DFT results

- Ag2ScBSe4 (I-4): AM05 volume of the unit cell (Z = 2) 362.6 Å³
- Sc4CSe3 (I4/mmm): GGA-PBEsol unit cell volume (16 atoms) 289.6 Å³
- wurtzite InP (P63mc): CHGNet 0.3.0 (machine-learned potential) cell volume (4 atoms) 105.7 Å³, volume per atom 26.41 Å³
- Ta2Cd (I4/mmm): WC conventional cell volume (Z = 2) 111.1 Å³, volume per atom 18.51 Å³
- Hf2N2Te (P-3m1): r²SCAN cell volume (5 atoms) 81.65 Å³, volume per atom 16.33 Å³
- Cs2MnReN4 (Cmc21): r²SCAN conventional cell volume 680.3 Å³, number of formula units Z 4
- rubidium arsenate (Rb3AsO4) (P63): SevenNet-0 (machine-learned potential) cell volume V (Z = 2) 431.0 Å³, volume per atom 26.94 Å³
- Zr2CuAl5 (Pbam): r²SCAN cell volume (Z = 2) 265.0 Å³
- elpasolite Cs2KScCl6 (Fm-3m): r2SCAN+rVV10 volume of the unit cell 1261 Å³, number of formula units Z 4
- zirconium titanate (ZrTiO4) (P2/c): r2SCAN+rVV10 unit cell volume 126.2 Å³, number of atoms in the cell 12
- Li5CoN3 (Imm2): r²SCAN conventional cell volume (18 atoms) 160.2 Å³, volume per atom 8.900 Å³
- Mn3PtC (P4/mmm): r²SCAN unit cell volume 63.45 Å³, number of atoms in the cell 5
- Cd2ZnS3 (P3m1): PET-MAD-S 1.6 (machine-learned potential) cell volume (Z = 1) 140.1 Å³, volume per atom 23.35 Å³
- strontium aluminate (SrAl2O4) (Pc): r²SCAN conventional cell volume 210.7 Å³, number of atoms in the cell 14
- CeYbS3 (Cmcm): r²SCAN unit cell volume 466.2 Å³, number of formula units Z 4
- ZrSi15S32 (I-4): B3LYP volume of the unit cell 2357 Å³, number of formula units Z 2
- Y2Fe3Ir (P63/mmc): r²SCAN cell volume V (12 atoms) 206.2 Å³
- CrWB2 (Amm2): LDA volume of the conventional unit cell (Z = 2) 72.82 Å³, volume per atom 9.102 Å³
- Mn2CoNiP2 (Pmn21): LDA unit-cell volume 127.4 Å³, number of atoms in the cell 12, volume per atom 10.61 Å³
- antifluorite lithium selenide: GGA-PBE cell volume 216.7 Å³, number of atoms in the cell 12
- Sc3SnC2 (P63/mmc): HSE volume of the conventional unit cell 200.8 Å³, number of formula units Z 2
- SnGeSi2O8 (Cmm2): GGA-PBEsol unit cell volume 222.1 Å³, number of atoms in the cell 24
- titanium(III) oxyfluoride (TiOF) (Pmmn): rev-vdW-DF2 cell volume V (Z = 2) 69.30 Å³
- Ti3Sn2B4 (Immm): r²SCAN cell volume V 239.2 Å³, number of formula units Z 2